DFT results

compound  symmetry  method  shear modulus [GPa]  Young's modulus [GPa]  Poisson ratio  density [g/cm³]  hydrostatic bulk modulus [GPa]  universal anisotropy index
Ga2 Ni4 Sr3  C2/m, #12  r²SCAN  23.7  61.3  0.29  5.63  47.2  1.3
Cr1 S3 Sc1  R-3, #148  r²SCAN  48.6  124  0.28  3.36  93.7  0.27